Y3BiO4Br4 in P4mm by r²SCAN+rVV10 => unit-cell volume 243.0 Å³, number of atoms in the cell 12